| Compound | Symmetry | Case | lab value | Functional | Remark | Result |
|---|---|---|---|---|---|---|
| WHgO4 | C2/c | - | density = 9.212 g/cm³ (monoclinic) | r2SCAN meta-GGA | - | density 9.08 g/cm³; energy above competing phases -29 meV/atom; cohesive energy 5.00 eV/atom |
| B3 ZnO | - | under biaxial strain of +3% in the (111) plane | unstrained ZnO (zinc blende, F-43m): band gap = 3.27 eV | HSE06@PBE | - | calculated band gap 2.3 eV |
| Fe2Mn3B2 | Amm2 | - | - | DFT (PBE) | - | net magnetic moment 1.2 μB per atom |
| Ti2RuHfN4 | P4mm | lattice fixed to that of HfZrTi2N4 | - | r2SCAN meta-GGA | - | mean distance to the nearest neighbour 2.112 Å; mean distance from the Ru site to its 6 nearest neighbours 2.217 Å |
| CaCN2 | R-3m | uniaxial [0001] strain of +1.5% | - | DFT (PBEsol) | - | energy relative to the unstrained cell 1.684 meV/atom; uniaxial stress, positive in tension 2.583 GPa |
| ReMnNdO6 | Pna2_1 | - | - | r²SCAN+U | - | formation energy -2.5 eV per atom |
| ordered SnSi1.5Ge0.5N4 | Pm | - | - | DFT (PBEsol) | - | shear modulus (Hill average) 67.47 GPa; Young's modulus (Hill average) 174.9 GPa; highest zone-centre vibration of the computed cell 981.4 cm⁻¹; energy of mixing from SnGe2N4 and SnSi2N4 in the Pm structure -11.69 meV/atom; Poisson's ratio (Hill average) 0.296; Vickers hardness (empirical estimate) 10.19 GPa |
| CdSn5O6 | - | sheet | - | DFT (PBEsol) | doubtful | ionization potential 4.9 eV |
| La2Fe2Si2C | C2/m | - | - | r2SCAN meta-GGA | - | density 5.96 g/cm³; cohesive energy 5.38 eV/atom; states at Fermi level 0.49 per eV per atom |
| ZrGe2O6 | R3 | - | - | r2SCAN meta-GGA | - | net magnetic moment 0.0 μB per atom |
| GaZn2SbN4 | I-4 | - | - | r2SCAN meta-GGA | - | volume 12 Å³ per atom |
| Bi2Pt3Se2 | I2_13 | - | - | r2SCAN meta-GGA | - | volume 23 Å³ per atom |